{"formula": "ordered Mg0.8Cd0.2Te", "sg": "#156", "case": "free carriers (electrons)", "xc": "r2SCAN + spin-orbit coupling", "Seebeck coefficient S at T = 600 K and doping concentration 1e+18 cm⁻³ [μV K⁻¹]": -364, "Seebeck coefficient S at T = 600 K and doping concentration 1e+19 cm⁻³ [μV K⁻¹]": -168, "Seebeck coefficient S at T = 600 K and doping concentration 1e+20 cm⁻³ [μV K⁻¹]": -49}